Computed values

Calculations on TiHfGe (I4/mmm) with DFT-PBEsol yield a cell volume (12 atoms) of 206.4 Å³ and a volume per atom of 17.20 Å³. Calculations on Hf2MnN (Cmcm) with DFT-PBEsol yield a conventional cell volume (16 atoms) of 233.1 Å³. With DFT (r2SCAN), we obtain for Ti2SbN (Cmcm) a unit-cell volume of 266.1 Å³ and a number of formula units Z of 4. Calculations on AlB2-type MgB2 (P6/mmm) with DFT (r2SCAN) yield a volume of the conventional unit cell of 28.56 Å³ and a number of formula units Z of 1. Calculations on cubic perovskite potassium niobate with DFT (r2SCAN) yield a conventional cell volume of 63.80 Å³ and a number of formula units Z of 1. With PET-OMat-S (machine-learned potential), we obtain for AlGa2As3 (R3) a unit cell volume (hexagonal axes) of 853.7 Å³ and a number of formula units Z of 6. With optPBE-vdW, we obtain for BiNiPd (P-62m) a unit-cell volume of 166.7 Å³ and a number of formula units Z of 3. Calculations on NbZr5C3N3 (P3m1) with MACE-MPA-0 (machine-learned potential) yield a volume of the unit cell of 148.3 Å³ and a number of atoms in the cell of 12.